DFT results

Task: estimate the GGA-PBEsol result for HfTaCu (P4/mmm).
Answer: volume of the conventional unit cell (Z = 2) 102.0 Å³ and volume per atom 16.99 Å³

Task: estimate the MACE-MPA-0 (machine-learned potential) result for CrAu₄ (No. 12).
Answer: volume of the conventional unit cell 175.7 Å³, number of formula units Z 2 and volume per atom 17.57 Å³

Q: What does SevenNet-l3i5 (machine-learned potential) give for cubic perovskite PbSnO₃ (No. 221)?
A: The volume of the conventional unit cell is 70.23 Å³ and the number of formula units Z is 1.

Task: estimate the SOGGA result for MgAg₂TiSe₄ (No. 82).
Answer: volume of the conventional unit cell (Z = 2) 400.0 Å³

Task: estimate the GGA-PBE result for SrZnB₂O₅ (No. 5).
Answer: volume of the conventional unit cell 223.2 Å³ and number of atoms in the cell 18

Q: What does r²SCAN give for LiCa₂Ga (No. 225)?
A: The volume of the conventional unit cell is 416.6 Å³, the number of atoms in the cell is 16 and the volume per atom is 26.04 Å³.

Task: estimate the r²SCAN+rVV10 result for TiSn₃S₇Te (No. 156).
Answer: volume of the conventional unit cell (Z = 1) 279.1 Å³

Q: What does GGA-PBE give for YTi₃O₆ (No. 146)?
A: The volume of the conventional unit cell (hexagonal axes) is 346.6 Å³ and the number of atoms in the cell is 30.